{"formula": "Cs10P4PdS16", "sg": "P4_2/mmc", "xc": "r2SCAN+rVV10", "shortest P–S bond length [Å]": 2.01, "shortest Pd–S bond length [Å]": 2.34, "shortest Cs–Pd bond length [Å]": 3.28, "shortest Cs–S bond length [Å]": 3.46}
{"formula": "Y3Al2Sn4", "sg": "C2/m", "xc": "DFT-r2SCAN", "shortest Al–Sn bond length [Å]": 2.78, "shortest Y–Sn bond length [Å]": 3.04}
{"formula": "Ag3Ca2Zn4", "sg": "Fmmm", "xc": "DFT-r2SCAN", "NN Zn–Zn separation [Å]": 2.63, "NN Ag–Ag separation [Å]": 2.70, "shortest Ca–Zn bond length [Å]": 3.12}
{"formula": "AuLa3Pt8", "sg": "R3m", "xc": "DFT-r2SCAN", "NN Pt–Pt separation [Å]": 2.71, "shortest La–Pt bond length [Å]": 3.05, "shortest Pt–Au bond length [Å]": 3.08}
{"formula": "Tl2HgCdF6", "sg": "C2/m", "xc": "DFT-r2SCAN", "shortest Cd–F bond length [Å]": 2.22, "shortest Hg–F bond length [Å]": 2.27, "shortest Tl–F bond length [Å]": 2.77}
{"formula": "PdCu5Al6", "sg": "Cmmm", "xc": "DFT-r2SCAN", "shortest Cu–Al bond length [Å]": 2.54, "shortest Pd–Al bond length [Å]": 2.60}
{"formula": "B2Fe5Ge", "sg": "I4/mcm", "xc": "DFT-r2SCAN", "NN B–B separation [Å]": 1.87, "shortest Fe–B bond length [Å]": 2.14, "shortest Fe–Ge bond length [Å]": 2.41}
{"formula": "Ag2GeSe4Y", "sg": "Cm", "xc": "DFT-r2SCAN", "shortest Ge–Se bond length [Å]": 2.51, "shortest Ag–Se bond length [Å]": 2.77, "shortest Y–Se bond length [Å]": 2.78}